Mo2Nb2Zr in Cmcm, #63 by r²SCAN -> elastic tensor component C11 283 GPa, elastic tensor component C12 128 GPa, elastic tensor component C13 117 GPa, elastic tensor component C22 257 GPa, elastic tensor component C23 160 GPa, elastic tensor component C33 218 GPa
Mn8TaSc3 in P1, #1 by r²SCAN -> elastic tensor component C11 166 GPa, elastic tensor component C12 27.1 GPa, elastic tensor component C13 22.3 GPa, elastic tensor component C22 186 GPa, elastic tensor component C23 19.5 GPa, elastic tensor component C33 172 GPa
C16H36Ag2N8O8 in P-1, #2 by r2SCAN+rVV10 -> elastic tensor component C24 -2.5 GPa, elastic tensor component C25 1.5 GPa, elastic tensor component C26 0.8 GPa, elastic tensor component C34 1.2 GPa, elastic tensor component C35 -2.9 GPa, elastic tensor component C36 0.2 GPa
Al2Ni9Ti in P4/mmm, #123 by r²SCAN -> elastic tensor component C11 293 GPa, elastic tensor component C12 159 GPa, elastic tensor component C13 168 GPa, elastic tensor component C33 284 GPa, elastic tensor component C44 147 GPa, elastic tensor component C66 144 GPa
cubic perovskite HgCsCl3 by r2SCAN+rVV10 -> elastic tensor component C11 61.5 GPa, elastic tensor component C12 25.2 GPa, elastic tensor component C44 11.9 GPa
La4AgGa3 in P4/mmm by r²SCAN -> elastic tensor component C11 91.2 GPa, elastic tensor component C12 24.3 GPa, elastic tensor component C13 46.2 GPa, elastic tensor component C33 77.4 GPa, elastic tensor component C44 28.9 GPa, elastic tensor component C66 15.1 GPa
IrMnZnO6 in P-31c, #163 by r2SCAN+U -> elastic tensor component C11 323 GPa, elastic tensor component C12 129 GPa, elastic tensor component C13 96.6 GPa, elastic tensor component C33 178 GPa, elastic tensor component C44 53.5 GPa, elastic tensor component C15 -18.0 GPa
Mo3Ba4O10 in C2/m, #12 by r2SCAN+U -> elastic tensor component C46 2.1 GPa
trirutile-type V2LiF6 by r2SCAN+U -> elastic tensor component C11 115 GPa, elastic tensor component C12 82.9 GPa, elastic tensor component C13 60.1 GPa, elastic tensor component C33 164 GPa, elastic tensor component C44 38.8 GPa, elastic tensor component C66 74.7 GPa
LaMg2Si2 in P4/mmm by r²SCAN -> elastic tensor component C11 136 GPa, elastic tensor component C12 45.3 GPa, elastic tensor component C13 22.9 GPa, elastic tensor component C33 172 GPa, elastic tensor component C44 46.7 GPa, elastic tensor component C66 62.7 GPa
GeS in Imm2, #44 by r2SCAN+rVV10 (remark: elastically unstable) -> elastic tensor component C44 -11.6 GPa, elastic tensor component C55 35.0 GPa, elastic tensor component C66 -8.2 GPa
CuPd2V in I4/mmm, #139 by r²SCAN -> elastic tensor component C11 231 GPa, elastic tensor component C12 146 GPa, elastic tensor component C13 139 GPa, elastic tensor component C33 250 GPa, elastic tensor component C44 102 GPa, elastic tensor component C66 129 GPa
TaVSi4 in P2 by r²SCAN -> elastic tensor component C46 -0.1 GPa
Al4IrRh2La in R-3m, #166 by r²SCAN -> elastic tensor component C11 251 GPa, elastic tensor component C12 91.4 GPa, elastic tensor component C13 63.5 GPa, elastic tensor component C33 161 GPa, elastic tensor component C44 67.9 GPa, elastic tensor component C14 -22.2 GPa
Ca2NiCu3Ge4 in P-4m2 by r²SCAN -> elastic tensor component C11 134 GPa, elastic tensor component C12 51.3 GPa, elastic tensor component C13 78.7 GPa, elastic tensor component C33 136 GPa, elastic tensor component C44 32.1 GPa, elastic tensor component C66 34.5 GPa
Mo4WSc in C2/m, #12 by r²SCAN -> elastic tensor component C44 83.2 GPa, elastic tensor component C55 98.4 GPa, elastic tensor component C66 84.5 GPa, elastic tensor component C15 11.4 GPa, elastic tensor component C25 9.4 GPa, elastic tensor component C35 -15.7 GPa